DFT results

Q: What does DFT (PBEsol) give for Ga2AlN3 (I-4m2, No. 119) ((001)-plane biaxial strain: +1%)?
A: The Voigt–Reuss–Hill shear modulus is 108.6 GPa, the Hill-averaged Young's modulus is 272.8 GPa, the C11 is 364.2 GPa, the C12 is 52.56 GPa and the C13 is 148.0 GPa.

Q: What does r2SCAN+rVV10 give for CaIrN (P42/mmc)?
A: The computed band gap E_g is 0.00 eV.

Task: estimate the r2SCAN meta-GGA result for Li6ScAl2 (P-3m1).
Answer: computed band gap E_g 0.00 eV

Q: What does r2SCAN+rVV10 give for Cs2KAgO2 (Pnnm, No. 58)?
A: The formation enthalpy is -1.05 eV atom⁻¹.

Q: What does PET-OMat-S+D3(BJ) (machine-learned potential) give for zinc-blende ZnSe (F-43m) (-1% biaxial strain in the (111) plane)?
A: The energy relative to the unstrained structure is 1.797 meV atom⁻¹ and the mean in-plane stress σ_∥ (positive = tensile) is -1.300 GPa.

Q: What does DFT (PBEsol) give for chalcopyrite silver gallium telluride (remark: without LO-TO splitting)?
A: The maximum zone-center phonon frequency (no LO-TO splitting) is 201 cm⁻¹.

Q: What does r2SCAN meta-GGA give for La4Pt2Cd2As5 (R-3m, No. 166)?
A: The elastic shear modulus is 35 GPa and the elastic modulus is 92 GPa.

Task: estimate the r2SCAN meta-GGA result for ScNiP (P-6m2).
Answer: width of the spectral range with hyperbolic behavior 0.00 eV, chroma √(a*² + b*²) 17, CIELAB L* 73, a* (redness/greenness) 2, b* component in CIE L*a*b* color space 17 and minimum plasma energy over polarizations 4.15 eV

Task: estimate the DFT (PBEsol) result for ScInAl2N4 (R3m, No. 160).
Answer: effective mass of electrons 0.56 m₀

Q: What does r2SCAN meta-GGA give for LuSi (Pnma)?
A: The total magnetic moment per atom is 0.00 Bohr magnetons per atom.

Task: estimate the r2SCAN meta-GGA result for LuAcWO6 (P-31c).
Answer: elastic shear modulus 51 GPa and elastic modulus 134 GPa

Task: estimate the PET-OMAD-S+D3(BJ) (machine-learned potential) result for In4TeSeS2 (P3m1).
Answer: atomic volume 27.1 Å³/atom

Task: estimate the r2SCAN meta-GGA result for Ca3Re2N6 (I4/mmm, No. 139).
Answer: intrinsic resistivity at 300 K 81.4 uOhm cm

Q: What does r2SCAN meta-GGA give for paraelectric lithium niobate?
A: The computed band gap E_g is 2.97 eV.
In experiments on LiNbO3 (R3c), the optical gap is 3.8 eV (optical absorption).

Q: What does r2SCAN+rVV10 give for Pd2SnWS4 (I-42m, No. 121)?
A: The density ρ is 6.45 g/cm³, the formation energy ΔE_cp relative to the most competing phases is 298 meV atom⁻¹ and the cohesive energy E_c is 4.51 eV atom⁻¹.

Q: What does a switching path (energies and Berry phases in r2SCAN+rVV10) give for LaAs2 (P1)?
A: The theoretical polarization switching field is 25.1 MV/cm.